| Compound | Space group | System | Functional | Remark | Result |
|---|---|---|---|---|---|
| RbPrCdSe3 | Cmcm | - | DFT-HSE06 | 4f levels left out | theoretical band gap 2.85 eV |
| Ti2CrPt | #123 | - | DFT-r2SCAN | - | electric field gradient (EFG) V_zz at titanium nuclei 0.75 ×10²¹ V/m²; EFG asymmetry parameter η at the Ti site 0.00; Ti NQCC (absolute value) 4.48 MHz; highest NQR transition frequency for Ti 0.960 MHz; electric field gradient (EFG) V_zz at chromium nuclei 3.68 ×10²¹ V/m²; EFG asymmetry parameter η at the Cr site 0.00 |
| Hf3NiIr2Zn2Al | #38 | - | DFT-r2SCAN | - | V/N 16.2 Å³ per atom |
| Sr3Cu3Zn | #63 | - | DFT-r2SCAN | - | shortest Cu–Zn bond length 2.53 angstrom; Cu–Cu nearest-neighbor distance 2.58 angstrom; shortest Sr–Cu bond length 3.03 angstrom |
| C14H18N2O4 | #2 | - | r2SCAN+rVV10 | - | ΔE_hull 162 meV per atom; cohesive energy 4.79 eV/atom; D_calc 1.49 g/cm3 |
| fcc Pt(110)/cubic LaPb3(110), coincidence cell 2 | - | - | r2SCAN+rVV10 | - | work of separation (WoS) 3.26 J m-2; minimum interfacial distance 2.69 angstrom; Φ(Pt) − Φ(LaPb3) 1.52 eV |
| SrAmHfTiO6 | #216 | - | r2SCAN+U | - | net magnetization 0.70 μB/atom |
| BaSn3O4 | #190 | - | DFT-r2SCAN | signs depend on the cell's orientation | piezoelectric strain coefficient d11 -7.6 pC/N |
| C24H12B2N4S4 | #2 | 2 GPa | vdW-DF3-opt1 | - | theoretical band gap 0.53 eV |
| YW3B4 | #25 | - | DFT-r2SCAN | - | interband ε_2 at 0.5 eV 59; interband ε_2 at 0.75 eV 39; interband ε_2 at 1 eV 26; interband ε_2 at 1.25 eV 25; interband ε_2 at 1.5 eV 27; interband ε_2 at 2 eV 29 |
| VZn3 on a Si(111) substrate | - | - | DFT-r2SCAN | - | interfacial energy 1.14 J m-2 |
| Ir2Co | #12 | - | PBEsol+DMFT | - | highest long-lived on-site d-electron moment in the paramagnetic (PM) phase 0.671 μB; largest instantaneous d-electron local moment 1.623 μB; quasiparticle mass enhancement 1/Z 1.617 |